{"compound": "Pt₃Te₂Se₂S₂", "space_group": "P1, no. 1", "method": "GGA-PBEsol", "unit-cell volume [Å³]": 182.6, "number of formula units Z": 1}
{"compound": "In₂GaAl₂P₅", "space_group": "Cm, no. 8", "method": "GFN1-xTB (tight binding)", "volume of the unit cell [Å³]": 466.0, "number of formula units Z": 2}
{"compound": "Ag₃In₂Ge", "space_group": "P6/mmm, no. 191", "method": "GGA-PBEsol", "volume of the conventional unit cell (6 atoms) [Å³]": 129.1, "volume per atom [Å³]": 21.52}
{"compound": "RuTi", "space_group": "Pm-3m, no. 221", "method": "GGA-PBEsol", "volume of the unit cell [Å³]": 28.34, "number of atoms in the cell": 2, "volume per atom [Å³]": 14.17}